{"compound": "Y4BiTeSe2", "space_group": "P2/m", "method": "r2SCAN+rVV10", "reflectance dip wavelength [nm]": 520, "reflectivity at the dip [%]": 26}